r2SCAN with HSE06 band edges run on novgorodovaite (Ca2(C2O4)Cl2·2H2O), vacancy on the O sublattice, site 4h at 0 0.19 0.5, in equilibrium with the phases into which the crystal would decompose finished: defect formation energy at the valence band maximum (q = +2) = -1.14 eV, defect formation energy at the valence band maximum (q = 0) = 1.65 eV
r2SCAN with HSE06 band edges run on Li4SrP2 (R-3m), substitutional Mg on the Li site, site 6c at 0 0 0.14, in the growth that favours it most finished: defect formation energy at the valence band maximum (q = +1) = -1.01 eV, defect formation energy at the valence band maximum (q = 0) = 0.61 eV
r2SCAN with HSE06 band edges run on La4Al2O9 (P2_1/c), vacancy on the La sublattice, site 4e at 0.17 0.63 0.57, in the growth that favours it most (remark: further charges may be stable) finished: defect formation energy at the valence band maximum (q = -3) = 10.61 eV
r2SCAN+rVV10 with HSE06 band edges run on V2O5 (Pnma), V vacancy, site 4c at 0.37 0.25 0.02, in equilibrium with the phases into which the crystal would decompose (remark: further charges may be stable) finished: defect formation energy at the valence band maximum (q = +3) = 1.32 eV, defect formation energy at the valence band maximum (q = +2) = 1.85 eV, defect formation energy at the valence band maximum (q = +1) = 3.83 eV, defect formation energy at the valence band maximum (q = 0) = 4.86 eV, defect formation energy at the valence band maximum (q = -1) = 6.66 eV, defect formation energy at the valence band maximum (q = -2) = 9.20 eV
r2SCAN with HSE06 band edges run on GaAl3P4 (P-43m), P-on-Ga antisite defect, in the growth that favours it most finished: defect formation energy at the valence band maximum (q = +2) = -0.67 eV, defect formation energy at the valence band maximum (q = +1) = 0.46 eV, defect formation energy at the valence band maximum (q = 0) = 2.00 eV, defect formation energy at the valence band maximum (q = -1) = 4.14 eV, defect formation energy at the valence band maximum (q = -2) = 6.78 eV
r2SCAN+rVV10 with HSE06 band edges run on BaAgAs (P63/mmc), Sr on Ag's site, in the growth that favours it most finished: defect formation energy at the valence band maximum (q = +1) = 1.20 eV, defect formation energy at the valence band maximum (q = 0) = 1.88 eV
r2SCAN+rVV10 with HSE06 band edges run on 1T-PtS2 (P-3m1), substitutional Br on the S site, in the growth that favours it most finished: defect formation energy at the valence band maximum (q = +1) = 1.18 eV, defect formation energy at the valence band maximum (q = -1) = 3.10 eV
r2SCAN with HSE06 band edges run on orthorhombic La2TiO5, native Ti interstitial, in the growth that favours it most (remark: further charges may be stable) finished: defect formation energy at the valence band maximum (q = +4) = -11.89 eV, defect formation energy at the valence band maximum (q = +3) = -8.89 eV, defect formation energy at the valence band maximum (q = +2) = -5.66 eV, defect formation energy at the valence band maximum (q = +1) = -1.68 eV
r2SCAN+rVV10 with HSE06 band edges run on Zn3Te2Se (Cc), Se on Zn's site, site 4a at 0.03 0.42 0.02, in the growth that favours it most (remark: further charges may be stable) finished: defect formation energy at the valence band maximum (q = +2) = 1.98 eV, defect formation energy at the valence band maximum (q = +1) = 2.00 eV, defect formation energy at the valence band maximum (q = 0) = 2.40 eV, defect formation energy at the valence band maximum (q = -1) = 3.75 eV, defect formation energy at the valence band maximum (q = -2) = 5.06 eV
r2SCAN+rVV10 with HSE06 band edges run on SrSeO3 (P21/c), Li on Sr's site, in the growth that favours it most (remark: further charges may be stable) finished: defect formation energy at the valence band maximum (q = +1) = 2.31 eV, defect formation energy at the valence band maximum (q = 0) = 1.84 eV, defect formation energy at the valence band maximum (q = -1) = 3.16 eV
r2SCAN+rVV10 with HSE06 band edges run on Ba2GeP2 (P21/c), interstitial H, in the growth that favours it most (remark: further charges may be stable) finished: defect formation energy at the valence band maximum (q = +1) = 0.64 eV, defect formation energy at the valence band maximum (q = 0) = 1.31 eV, defect formation energy at the valence band maximum (q = -1) = 1.94 eV
r2SCAN with HSE06 band edges run on Pb2O3 (P21/c), F on O's site, site 4e at 0.37 0.13 0.76, in equilibrium with the phases into which the crystal would decompose (remark: further charges may be stable) finished: defect formation energy at the valence band maximum (q = +1) = -0.67 eV, defect formation energy at the valence band maximum (q = -1) = 2.34 eV
r2SCAN+rVV10 with HSE06 band edges run on Ge4SeS3 (P-1), substitutional N on the S site, site 2i at 0.21 0.69 0.15, in the growth that favours it most (remark: further charges may be stable) finished: defect formation energy at the valence band maximum (q = +1) = 2.49 eV, defect formation energy at the valence band maximum (q = 0) = 2.32 eV, defect formation energy at the valence band maximum (q = -1) = 2.54 eV
r2SCAN with HSE06 band edges run on paracostibite (CoSbS), vacancy on the Co sublattice, in the growth that favours it most (remark: further charges may be stable) finished: defect formation energy at the valence band maximum (q = 0) = 1.91 eV, defect formation energy at the valence band maximum (q = -1) = 2.09 eV
r2SCAN with HSE06 band edges run on Sr2GeO4 (Pna2_1), substitutional La on the Sr site, site 4a at 0.13 0.73 0.77, in the growth that favours it most finished: defect formation energy at the valence band maximum (q = +1) = -3.38 eV, defect formation energy at the valence band maximum (q = -1) = 5.75 eV
r2SCAN with HSE06 band edges run on tetragonal LaOF, substitutional Co on the La site, in the growth that favours it most finished: defect formation energy at the valence band maximum (q = -1) = 4.32 eV, defect formation energy at the valence band maximum (q = -2) = 8.60 eV, defect formation energy at the valence band maximum (q = -3) = 14.11 eV, defect formation energy at the valence band maximum (q = -4) = 20.10 eV
r2SCAN+rVV10 with HSE06 band edges run on HgCd3Se4 (Pmn2_1), Hg-on-Cd antisite defect, site 2a at 0 0.83 0.5, in the growth that favours it most finished: defect formation energy at the valence band maximum (q = +2) = 0.89 eV, defect formation energy at the valence band maximum (q = 0) = 0.07 eV
r2SCAN with HSE06 band edges run on LiAg2PS4 (I-42m), native Li interstitial, in the growth that favours it most (remark: further charges may be stable) finished: defect formation energy at the valence band maximum (q = +1) = 0.21 eV
r2SCAN with HSE06 band edges run on Ca2BiO2(AsO4) (Cmc2_1), substitutional Sm on the Ca site, in the growth that favours it most finished: defect formation energy at the valence band maximum (q = +1) = -2.03 eV, defect formation energy at the valence band maximum (q = -1) = 4.62 eV
r2SCAN+rVV10 with HSE06 band edges run on ScPSe3S (P-1), vacancy on the S sublattice, in the growth that favours it most (remark: further charges may be stable) finished: defect formation energy at the valence band maximum (q = +2) = 0.49 eV, defect formation energy at the valence band maximum (q = 0) = 1.08 eV
r2SCAN with HSE06 band edges run on Ag3BiCd2O6 (C2/m), O vacancy, site 8j at 0.09 0.35 0.33, in equilibrium with the phases into which the crystal would decompose (remark: further charges may be stable) finished: defect formation energy at the valence band maximum (q = 0) = 1.04 eV
r2SCAN with HSE06 band edges run on YAlTeO6 (P-31c), Te-on-Al antisite defect, in the growth that favours it most (remark: further charges may be stable) finished: defect formation energy at the valence band maximum (q = +3) = -5.70 eV, defect formation energy at the valence band maximum (q = +2) = -2.78 eV, defect formation energy at the valence band maximum (q = +1) = -0.23 eV
r2SCAN+rVV10 with HSE06 band edges run on alpha-Bi2O2(SeO3) (Aem2), interstitial O, in the growth that favours it most (remark: further charges may be stable) finished: defect formation energy at the valence band maximum (q = -1) = 3.75 eV
r2SCAN with HSE06 band edges run on SrCa5S6 (C2/m), substitutional N on the S site, site 8j at 0.24 0.33 0.75, in the growth that favours it most finished: defect formation energy at the valence band maximum (q = +2) = 0.18 eV, defect formation energy at the valence band maximum (q = +1) = 1.08 eV, defect formation energy at the valence band maximum (q = 0) = 1.65 eV, defect formation energy at the valence band maximum (q = -1) = 3.08 eV